Simulation summary

* HgMo₃Se₆ in P-6m2, hexagonal: r2SCAN+rVV10 lowest optical vibration at Γ 12 cm⁻¹, highest vibration at Γ, with the longitudinal shift 355 cm⁻¹
* HgPdS2 in P21/c: r2SCAN+rVV10 lowest optical vibration at Γ 46 cm⁻¹, highest vibration at Γ, with the longitudinal shift 367 cm⁻¹
* KP₂S₆Sb in P2₁2₁2₁, orthorhombic: r2SCAN+rVV10 lowest optical vibration at Γ 17 cm⁻¹, highest vibration at Γ, with the longitudinal shift 670 cm⁻¹, mean frequency of the polar vibrations 58 cm⁻¹
* high carnegieite (AlNaO₄Si): r2SCAN+rVV10 lowest optical vibration at Γ -41 cm⁻¹, highest vibration at Γ, with the longitudinal shift 1166 cm⁻¹
* MoRb₂Se₄ in Pnma, orthorhombic: r2SCAN+rVV10 lowest optical vibration at Γ 21 cm⁻¹, highest vibration at Γ, with the longitudinal shift 368 cm⁻¹
* ZnBr3Cl in P21/m: r2SCAN+rVV10 lowest optical vibration at Γ 24 cm⁻¹, highest vibration at Γ, with the longitudinal shift 280 cm⁻¹
* Al₂Be₂Y in I4/mmm, tetragonal: r²SCAN lowest optical vibration at Γ 182 cm⁻¹, highest vibration at Γ, without the longitudinal shift 592 cm⁻¹
* Cd₂P₂Se₆ in R-3, rhombohedral: r2SCAN+D4 lowest optical vibration at Γ 29 cm⁻¹, highest vibration at Γ, with the longitudinal shift 462 cm⁻¹, least principal static permittivity 5.86
* O₈Ra₇Sr in P4/mmm, tetragonal: r2SCAN+rVV10 lowest optical vibration at Γ -78 cm⁻¹, highest vibration at Γ, with the longitudinal shift 467 cm⁻¹
* Tl3SbTe3 in R3m: r2SCAN+rVV10 lowest optical vibration at Γ -12 cm⁻¹, highest vibration at Γ, with the longitudinal shift 170 cm⁻¹
* F₃IPb₂ in P4/nmm, tetragonal: r2SCAN+rVV10 lowest optical vibration at Γ 26 cm⁻¹, highest vibration at Γ, with the longitudinal shift 336 cm⁻¹, least principal static permittivity 12.58
* As₄Sr₂Y₅ in P-3m1, trigonal: PBEsol lowest optical vibration at Γ 17 cm⁻¹, highest vibration at Γ, without the longitudinal shift 213 cm⁻¹, frequency of Sr in step with its own copies 47 cm⁻¹
* Bi2SeS2 in R-3m: r2SCAN+D4 lowest optical vibration at Γ 42 cm⁻¹, highest vibration at Γ, with the longitudinal shift 259 cm⁻¹, mean frequency of the polar vibrations 82 cm⁻¹
* BaNb2O3N2 in C2/m: r2SCAN+rVV10 lowest optical vibration at Γ -161 cm⁻¹, highest vibration at Γ, with the longitudinal shift 827 cm⁻¹
* I₂Pb in Pnma, orthorhombic: r2SCAN+rVV10 lowest optical vibration at Γ 12 cm⁻¹, highest vibration at Γ, with the longitudinal shift 120 cm⁻¹, mean frequency of the polar vibrations 42 cm⁻¹
* As₃ClHg₂ in C2/c, monoclinic: r2SCAN+rVV10 lowest optical vibration at Γ 28 cm⁻¹, highest vibration at Γ, with the longitudinal shift 265 cm⁻¹